| crystal | symmetry | case | functional | remark | net spin moment [μ_B/atom] |
|---|---|---|---|---|---|
| orthorhombic bismuth metasilicate | Cmc2_1, no. 36 | - | r2SCAN+rVV10 | - | 0.0 |
| LuY15Ag16Se32 | P1, no. 1 | - | HSE06 hybrid DFT | - | 0.0 |
| Ti2Cu3 | I4/mmm, no. 139 | under biaxial strain of -0.5% in the (001) plane | HISS | doubtful: the cells may be in different spin or electronic states, so their differences needn't come from the stated change | 0.3 |
| Ra2PuTiO6 | Fm-3m, no. 225 | - | r2SCAN meta-GGA | - | 0.0 |
| ZrIr2SnSb2 | P-4m2 | - | r2SCAN+rVV10 | - | 0.0 |
| Co2ZnSi | - | (110)-oriented film, thickness t ≈ 11 Å (ordered-cell indices), Ni substitution at the outermost Co sites | DFT (PBEsol) | - | 0.0 |
| potassium trifluorochromate(II) (KCrF3) | Pnma, no. 62 | - | HSE06 hybrid DFT | - | 0.0 |
| ZrAu2 | I4/mmm, no. 139 | - | r2SCANh | - | 0.0 |